Computed values

barium gallium antimonide Ba5Ga2Sb in I4/mcm, No. 140 / DFT (r2SCAN) / density of states at the Fermi level: 0.45 per eV per atom
Rb2KCdF6 in P-1 / DFT (r2SCAN) / average volume per atom: 18.9 Å^3/atom
cesium oxide CsO in Cmce, No. 64, +0.75% strain applied along the [010] axis / DFT (r2SCAN) / cell parameter a: 7.547 Å / lattice constant b: 7.764 Å / length of lattice vector c: 7.193 Å / volumetric mass density: 4.693 g/cm3 / mean nearest-neighbour (NN) spacing: 2.229 Å / distance from oxygen to the closest atom in its first coordination shell: 1.494 Å [experimental value: unstrained CsO (Immm): density 4.74 g/cm³ (powder, X-ray density)]
lithium niobium oxide LiNb3O8 in Cmcm, No. 63 / DFT (r2SCAN) / distance to the convex hull: 36 meV/atom / cohesive energy (E_coh): 6.46 eV atom⁻¹ / volumetric mass density: 3.96 g/cm3